Formula; Space group; System; Functional; Remark; Result
GaGdNi2; Pmma; -; r2SCAN; the magnetic order is undecided; "largest local moment 7.04 Bohr magnetons; saturation magnetic polarisation Js 0.00 T; absolute value of the spin polarization at EF 0.00 %; E(lowest non-FM order) − E(FM) -1 meV per magnetic atom"
CuMgSTe; P4/mmm; -; PBEsol; -; "density ρ 5.302 g/cc; mean nearest-neighbour (NN) spacing 2.615 Å; a-axis lattice constant 3.699 Å; unit-cell parameter c 5.666 Å; average nearest-neighbor distance at the 6-coordinate Cu site 2.688 Å"
CdMgTe2; Pmn21; Te-on-Cd antisite (Te_Cd), in the growth that favours it most; r2SCAN+rVV10 with HSE06 band edges; -; "E_form at the VBM (q = +2) 0.76 eV; E_form at the VBM (q = +1) 0.99 eV; E_form at the VBM (q = 0) 1.58 eV; E_form at the VBM (q = -1) 3.16 eV; E_form at the VBM (q = -2) 4.53 eV"
Ag2GeHgSe2Te2; Fmm2; -; r2SCAN+rVV10; -; "average net Bader charge per Ag atom 0.23 e; average net Bader charge per Hg atom 0.30 e; average net Bader charge per Ge atom 0.74 e; average net Bader charge per Te atom -0.21 e; average net Bader charge per Se atom -0.54 e"
C16H48Ge4Tl2P2; P-1; -; rVV10; doubtful: the cell isn't fully relaxed; theoretical minimum vertical band gap 2.901 eV
FeSO3; R-3; -; HSE06; -; "clamped-ion dielectric permittivity ε(∞) 3.28; refractive index n 1.81; birefringence 0.011; electronic zero-frequency reflectivity R(0) 0.083; electronic dipole polarizability 6.34 Å³ per formula unit"
BaS2Sn; Pmc21; -; r2SCAN + spin-orbit coupling; -; "spin-orbit-induced spin splitting in the valence band 5 meV; valence-band spin-splitting constant 0.23 eV Å; conduction-band spin splitting 17 meV; conduction-band spin-splitting constant α 0.51 eV Å"
P-4m2 CdZnTe2(001) [zincblende (100)] on P-4m2 HgCdTe2(001) [zincblende (100)], fit 2; -; -; HSE06; not checked against measurements; "valence band offset (CdZnTe2 relative to HgCdTe2) -0.11 eV; conduction band offset (CdZnTe2 relative to HgCdTe2) 0.97 eV"